PBEsol gives CdZnMg4S6 (C2/m) an ε(0) of 23.8.
r²SCAN predicts that WO3 (Pcc2) (temperature: 300) has a largest principal value of the r2SCAN BTE lattice thermal conductivity tensor at room temperature of 6.31 W/(m K), a mean κ_lat at room temperature with no phonon–isotope scattering (r2SCAN phonon BTE) of 3.78 W/(m K), a r2SCAN BTE 4ph share of heat-carrying phonon scattering at room temperature of 8.9 %, a Λ at κ_cum/κL = 0.5 (r2SCAN phonon BTE, 300 K) of 11.0 nm, a phononic thermal conductivity κph parallel to the crystallographic a axis at room temperature from the BTE at the r2SCAN level of 2.41 W/(m K) and a lattice thermal conductivity along the b axis at room temperature (BTE, r2SCAN) of 6.31 W/(m K).
r2SCAN shifted to the HSE06 gap + spin-orbit coupling gives Bi2SrBa2 (Ibam) a calculated offset of the absorption onset above the band gap of 0.42 eV, a direct absorption edge (α = 10 μm⁻¹) of 1.70 eV, an α_dir(589 nm) of 29 per μm and a limiting efficiency of a 0.5-micrometre-thick solar cell based on the direct absorption spectrum of 8.2 %.
r²SCAN gives a neutral vacancy on the Pd sublattice (VPd) in PdBi2 (Fm-3m) (24 atoms/cell) a DOS near EF (about ±0.4 eV) of 0.394 states/eV per atom.
r²SCAN gives Rh3Zr2Sc2 (R-3m) a mean ε2 over 800–2500 nm (interband only, no Drude term) of 25.
r2SCAN+rVV10 predicts that ErMg(100)/PtP2(100) has a shortest distance across the interface of 2.57 Å and an interface dipole barrier of -2.33 eV.
rev-vdW-DF2+U predicts that InCrAg2O4 (C2/m) (remark: not the ground state) has a maximum atom-resolved spin moment of 2.976 μB.
r2SCAN+U+rVV10 predicts that Cs2NiICl6 (I4/mmm) has an E_f of -1.25 eV atom⁻¹.
r²SCAN predicts that Nb2Co3B2 (C2/m) has an avg. Bader charge (Nb) of 1.30 e, an avg. Bader charge (Co) of -0.28 e and an avg. Bader charge (B) of -0.88 e.
r²SCAN gives Mo5V5Si6 (Amm2) a ħω_p of 1.74 eV, an rms electron group velocity at EF of 1.41 ×10⁵ m/s, a ρ0 × λ of 27.6 ×10⁻¹⁶ Ω m², a smallest intraband plasma frequency of 1.48 eV, a ħω_p (max) of 2.08 eV and a resistivity × MFP along the best axis of 20.3 ×10⁻¹⁶ Ω m².
r²SCAN predicts that tetragonal Mo2B (I4/mcm) has a color coordinate L* of 80, a CIE 1976 a* coordinate of -2, a b* coordinate in CIELAB colour space of 2 and a metric chroma C*ab of 3.
r²SCAN predicts that CaCuAl6 (P4/mmm) has a 3d-projected electron count per Cu site in the occupied bands of 9.7, a centroid of the occupied Cu 3d PDOS (EF = 0) of -4.47 eV, a 3p-projected electron count per Al site in the occupied bands of 2.4 and a centroid of the occupied Al 3p PDOS (EF = 0) of -3.44 eV.
r²SCAN predicts that Pt5SiP (P4/mmm) has a DOS near EF (about ±0.2 eV) of 0.388 states/eV per atom.
r²SCAN gives Sn2Ca5P6 (Pbam) (at 300 kelvin) an a-axis lattice thermal conductivity of 1.8 W/(m K), a κL,b of 1.6 W/(m K) and a lattice thermal conductivity along [001] of 3.2 W/(m K).
r2SCAN+rVV10 predicts that F-43m CdTe(111)B on P-421m BaTe3(101), fit 3 has an ideal work of separation of 0.582 J/m^2, a shortest distance across the interface of 2.77 Å and an interface dipole barrier of 1.08 eV.
r²SCAN gives Y3Mg4 (I4/mmm) a magnetization of 0.027 T and a spin polarisation P(EF) of -1 %.
r²SCAN gives CoScGe (Pnma) an avg. Bader charge (Sc) of 1.55 e, an avg. Bader charge (Co) of -0.60 e and an avg. Bader charge (Ge) of -0.95 e.
r2SCAN+rVV10 gives Ag2PtPdSr2Ge4 (C222) a DOS near EF (about ±0.4 eV) of 0.431 states/eV per atom.
r2SCAN+U+rVV10 predicts that FeCa3Cl8 (C222) has an electron band mass of 32.00 m0.
r²SCAN gives ZnAuTi2 (P4/mmm) an avg. Bader charge (Ti) of 1.17 e, an avg. Bader charge (Au) of -1.81 e and an avg. Bader charge (Zn) of -0.53 e.
r2SCAN+rVV10 gives Pm-3m ScAl3(110) on Pnma CoB(210) an ideal work of separation of 3.15 J/m^2, a shortest distance across the interface of 2.29 Å and a contact potential difference Φ(ScAl3) − Φ(CoB) of -1.85 eV.
r²SCAN predicts that In2PtNiBa (P4/nmm) has a 5s-projected electron count per In site in the occupied bands of 1.4, a centroid of the occupied In 5s PDOS (EF = 0) of -5.61 eV, a 5p-projected electron count per In site in the occupied bands of 2.3 and a centroid of the occupied In 5p PDOS (EF = 0) of -2.70 eV.
r2SCAN+rVV10 with HSE06 band edges gives Co on Ga's site in Ga2TeS2 (Cc) (site 4a at 0 0.07 0) a donor level (+1/0) above Ev of 0.12 eV, a donor level (+1/0) below Ec of 2.41 eV, an acceptor level (0/-1) above Ev of 0.75 eV, an acceptor level (0/-1) below Ec of 1.78 eV, a double acceptor level (-1/-2) above Ev of 2.32 eV and a double acceptor level (-1/-2) below Ec of 0.21 eV.
r2SCAN+rVV10 gives AgBa7Sb2O2 (I4/mmm) (remark: metallic, and in good metals electrons carry most of the heat) a Pugh's ductility index (B/G) of 1.93, a longitudinal sound velocity of 3.39 km s⁻¹, a shear sound velocity of 1.88 km s⁻¹, an average sound speed v_avg of 2.09 km s⁻¹, a Debye temperature of 192 K and a minimum lattice thermal conductivity κ_min of 0.38 W/(m K).
r²SCAN gives SnCoNi4 (C2/m) (remark: doubtful: it includes the strain energy of another functional's geometry) an E_f of -0.01 eV atom⁻¹.
r2SCAN+rVV10 gives cubic CuI(100)/InGaAs2(001) [zincblende (100)], fit 4 a minimum film–substrate interatomic distance of 2.30 Å.
r²SCAN predicts that Mn8Nb3Ta (P1) (remark: metallic, and in good metals electrons carry most of the heat) has a Pugh's ductility index (B/G) of 0.99, a longitudinal sound velocity of 5.14 km s⁻¹, a shear sound velocity of 3.37 km s⁻¹, an average sound speed v_avg of 3.70 km s⁻¹, a Debye temperature of 451 K and a minimum lattice thermal conductivity κ_min of 1.1 W/(m K).
r²SCAN gives SnNi2Ti2Sb (R3m) an avg. Bader charge (Ti) of 1.38 e, an avg. Bader charge (Ni) of -1.00 e, an avg. Bader charge (Sn) of -0.30 e and an avg. Bader charge (Sb) of -0.47 e.
r2SCAN+rVV10 gives La2ZnSnSe5 (Cmc21) a shortest Zn–Se distance of 2.43 Å, a shortest Sn–Se distance of 2.88 Å and a shortest La–Se distance of 3.05 Å.
r2SCAN shifted to the HSE06 gap gives ZrMgS3 (P21/m) a calculated offset of the absorption onset above the band gap of 0.37 eV, a direct absorption edge (α = 10 μm⁻¹) of 2.77 eV, an α_dir(589 nm) of 0.32 per μm and a limiting efficiency of a 0.5-micrometre-thick solar cell based on the direct absorption spectrum of 15.5 %.
r²SCAN predicts that Y3Cu2Zn (P-3m1) has a shear modulus G of 36.6 GPa, an E of 93.8 GPa, a Poisson's ratio (μ) of 0.28, a calculated density of 5.95 g/cm³, a bulk modulus under hydrostatic loading of 71.4 GPa and an AU of 0.04.
r2SCAN+rVV10 with HSE06 band edges predicts that a substitutional Ge impurity at the P site (GeP) in CaSrP2 (P-62m) (Wyck. 2e, frac. coords 0 0 0.19, defect's lowest-energy growth limit) has a formation energy (EF = Eg/2) of 1.38 eV.